Simulation summary

When rhombohedral OPYZn (space group R-3m, rhombohedral) is calculated with r2SCAN, the unit cell volume (hexagonal axes) is 394.1 Å³, the number of atoms in the cell is 24 and the volume per atom is 16.42 Å³.
We ran r2SCAN on cubic BiCuSn (space group F-43m, cubic) and found that its unit cell volume is 291.0 Å³ and its number of formula units Z is 4.
When tetragonal AlAsGa2P2 (space group I-4m2, tetragonal) is calculated with PET-OMAD-S (machine-learned potential), the unit cell volume (12 atoms) is 252.6 Å³.
We ran r2SCAN on orthorhombic Fe2Ni3Rh (space group Cmmm, orthorhombic) and found that its unit cell volume (Z = 2) is 140.0 Å³.
When Ga4AlP2Sb3 (space group R3m) is calculated with PBEsol, the unit cell volume (hexagonal axes) is 752.4 Å³, the number of atoms in the cell is 30 and the volume per atom is 25.08 Å³.
We ran r2SCAN on V2MoO8 (space group Cm) and found that its unit cell volume (Z = 2) is 291.9 Å³.
We ran r2SCAN+rVV10 on graphane (CH) (space group P-3m1, trigonal) and found that its unit cell volume is 25.40 Å³, its number of formula units Z is 2 and its volume per atom is 6.350 Å³.
When monoclinic Ba8O2Pt (space group C2/m, monoclinic) is calculated with r2SCAN, the unit cell volume is 1113 Å³ and the number of formula units Z is 2.
We ran LDA on CuInO2 (space group P4mm) and found that its unit cell volume is 45.43 Å³ and its number of atoms in the cell is 4.
When monoclinic Cu2S4Tl2Zr (space group C2/m, monoclinic) is calculated with PET-MAD-S 1.6 (machine-learned potential), the unit cell volume is 384.2 Å³ and the number of formula units Z is 2.
When monoclinic GaN6Sc2Y3 (space group P2/m, monoclinic) is calculated with PBEsol, the unit cell volume (Z = 1) is 152.7 Å³ and the volume per atom is 12.72 Å³.
When tetragonal SiTi (space group P4/mmm, tetragonal) is calculated with PET-OMAD-S (machine-learned potential), the unit cell volume (6 atoms) is 88.71 Å³.
When cubic AgSnTa6 (space group Pm-3, cubic) is calculated with PBEsol, the unit cell volume is 142.4 Å³ and the number of formula units Z is 1.
We ran rev-vdW-DF2 on NiAs-type MgTe (space group P63/mmc, hexagonal) and found that its unit cell volume (Z = 2) is 105.3 Å³ and its volume per atom is 26.33 Å³.
We ran PET-OMat-S (machine-learned potential) on NiO2F (space group C2221) and found that its unit cell volume (16 atoms) is 171.9 Å³ and its volume per atom is 10.74 Å³.
We ran r2SCAN+rVV10 on orthorhombic In2Rb3Sb3 (space group Cmcm, orthorhombic) and found that its unit cell volume (32 atoms) is 1171 Å³ and its volume per atom is 36.60 Å³.
When cubic BIn3P4 (space group P-43m, cubic) is calculated with PBE, the unit cell volume (Z = 1) is 176.0 Å³.
When orthorhombic Cl2H5N (space group Imm2, orthorhombic) is calculated with PBEsol+D3, the unit cell volume (Z = 2) is 199.9 Å³.
When Cu2In2Te3S (space group C2) is calculated with r2SCAN, the unit cell volume is 444.8 Å³, the number of formula units Z is 2 and the volume per atom is 27.80 Å³.
When RuPt2Ni3Si6 (space group P4mm) is calculated with optB88-vdW, the unit cell volume is 161.0 Å³ and the number of atoms in the cell is 12.
We ran PBE+D3 on high-pressure rhombohedral ClKO3 and found that its unit cell volume (hexagonal axes, 15 atoms) is 238.7 Å³.
We ran HSE06 on monoclinic Cs2GaSe6Tl (space group Cm, monoclinic) and found that its unit cell volume is 718.7 Å³ and its number of formula units Z is 2.
We ran r2SCAN on orthorhombic Co5MoTi6 (space group Immm, orthorhombic) (remark: doubtful) and found that its unit cell volume is 328.3 Å³ and its number of atoms in the cell is 24.
When monoclinic Fe2S4V (space group Cm, monoclinic) is calculated with r2SCAN (remark: doubtful: the cells may be in different spin or electronic states, so their differences needn't come from the stated change), the unit cell volume (Z = 2) is 194.2 Å³.
We ran PBEsol on tetragonal IrKLuO4 (space group I4mm, tetragonal) and found that its unit cell volume (Z = 2) is 177.3 Å³ and its volume per atom is 12.67 Å³.
When orthorhombic ordered HgS0.2Te0.8 (space group Imm2, orthorhombic) is calculated with Stillinger-Weber (force field), the unit cell volume (20 atoms) is 634.4 Å³ and the volume per atom is 31.72 Å³.
We ran r2SCAN on monoclinic N7Sc5Ti4 (space group Cm, monoclinic) and found that its unit cell volume is 378.6 Å³, its number of atoms in the cell is 32 and its volume per atom is 11.83 Å³.
We ran r2SCAN on orthorhombic CeIn2Ir (space group Cmcm, orthorhombic) and found that its unit cell volume (Z = 4) is 364.6 Å³ and its volume per atom is 22.79 Å³.
We ran PBEsol on rhombohedral F6WZn (space group R-3, rhombohedral) and found that its unit cell volume (hexagonal axes, 24 atoms) is 318.2 Å³.
We ran r2SCAN+D4 on triclinic C22H24S2 (space group P-1, triclinic) and found that its unit cell volume is 441.7 Å³ and its number of formula units Z is 1.
When trigonal Br6CaLiY (space group P-31c, trigonal) is calculated with r2SCAN+rVV10, the unit cell volume is 530.8 Å³, the number of atoms in the cell is 18 and the volume per atom is 29.49 Å³.
We ran r2SCAN+rVV10 on KIn2NpI6 (space group R3) and found that its unit cell volume (hexagonal axes) is 1372 Å³ and its number of formula units Z is 3.